We ran LAK on orthorhombic Bi$_2$WO$_6$ (Pca2$_1$) and found that its volume of the conventional unit cell (36 atoms) is 524.5 Å³ and its volume per atom is 14.57 Å³.
We ran PBE on Cr$_4$Pt$_3$Ge (P4/mmm) and found that its volume of the conventional unit cell is 114.7 Å³ and its number of atoms in the cell is 8.
We ran PBEsol on luzonite-type In$_{0.25}$Ga$_{0.75}$As and found that its volume of the conventional unit cell is 192.0 Å³, its number of atoms in the cell is 8 and its volume per atom is 24.00 Å³.
When Ru3Pt (Pm-3m) is calculated with CHGNet 0.3.0 (machine-learned potential), the volume of the conventional unit cell is 57.72 Å³, the number of atoms in the cell is 4 and the volume per atom is 14.43 Å³.